CuMnAs(001) on top of HfSe3(101) was studied in r²SCAN+rVV10 (remark: this method failed a lab check: work of separation), where its ideal work of separation (W_sep) equals 2.00 J/m2.